According to r2SCAN+D3(BJ), Ga3Cu3S3Te2Se in P31m has a unit cell volume of 270.7 Å³ and a number of formula units Z of 1.
According to PBEsol, SnCd2S3 in Immm has a conventional cell volume of 251.6 Å³ and a number of atoms in the cell of 12.